First-principles data

Calculations on Cs₃Ba₄(CO₃)₃F₅ (space group P6₃mc) with r2SCAN meta-GGA yield a G of 20.3 GPa, a Young's modulus of elasticity of 52.6 GPa, a Poisson coefficient of 0.29, a calculated density of 4.64 g/cm3, a K of 42.2 GPa and an elastic anisotropy index Aᵁ of 0.07.